Calculated properties

| crystal | space group | method | result |
|---|---|---|---|
| BaCd₂P₂ | P-3m1 | CHGNet 0.3.0 (machine-learned potential) | cell volume (Z = 1) 131.8 Å³ |
| NbTaCSi | R3m | MACE-MPA-0 (machine-learned potential) | cell volume (hexagonal axes, 12 atoms) 171.2 Å³ |